| Formula | Space group | Case | Functional | Result |
|---|---|---|---|---|
| cubic Rb2TiF6 | - | neutral V_Ti defect, 36-atom cell, from the pure elements | PBEsol | formation energy E_f 19.29 eV |
| ErPtGe | Pnma | - | isotropic Eliashberg theory in r2SCAN | isotropic Eliashberg Tc 0.9 K |
| Fe4O3F5 | Cm, No. 8 | - | r2SCAN+U | hull distance 44 meV atom⁻¹; crystal density 4.51 g/cm3 |
| Ti5Ge2As2 | Cmce, No. 64 | - | r2SCAN | Ti 3d contribution to N(EF) in states per eV per Ti atom 0.54; Ge 4s contribution to N(EF) in states per eV per Ge atom 0.004; Ge 4p contribution to N(EF) in states per eV per Ge atom 0.046; As 4s contribution to N(EF) in states per eV per As atom 0.002; As 4p contribution to N(EF) in states per eV per As atom 0.041 |